With r²SCAN, we obtain for Co8RhS8 (space group No. 225) an energy above the convex hull of 12 meV atom⁻¹, an E_coh of 4.41 eV per atom, an electronic density of states at the Fermi level N(E_F) of 0.27 per eV per atom, a bare linear specific-heat coefficient γ_b of 10.9 mJ/(mol K²) and a volumetric mass density of 5.81 g cm⁻³. With r²SCAN, we obtain for Sr2AuO3 (space group No. 71) an energy above the convex hull of 81 meV atom⁻¹, an E_coh of 4.67 eV per atom, an electronic density of states at the Fermi level N(E_F) of 0.07 per eV per atom, a bare linear specific-heat coefficient γ_b of 1.02 mJ/(mol K²), a volumetric mass density of 7.27 g cm⁻³ and an E_form (SOC) of -2.088 eV per atom.